monoclinic N2 Si1 Yb1 (P2_1/c, no. 14), start: HSE06 by G0W0@HSE06 -> minimum direct G0W0 band gap (HSE06 starting point) 1.86 eV
monoclinic F1 O7 Sb1 Zn5 (Cm, no. 8), start: HSE06 by G0W0@HSE06 -> minimum direct G0W0 band gap (HSE06 starting point) 4.10 eV, E_g^dir − E_g (HSE06+G0W0) 0.00 eV